First-principles data

DFT-PBEsol predicts that CoNi3Fe4 (space group R3m, no. 160) has a density of states within about 0.2 eV of the Fermi level of 1.215 states/eV per atom, a spin polarisation near the Fermi level of -31.96 % and a largest spin moment on one atom of 2.446 μB. DFT-r2SCAN predicts that IrRu (space group Pm-3m, no. 221) has a density of states within about 0.2 eV of the Fermi level of 1.133 states/eV per atom, a mean Fermi velocity of 5.723 10⁵ m/s, a spin polarisation near the Fermi level of -24.43 % and a largest spin moment on one atom of 1.426 μB.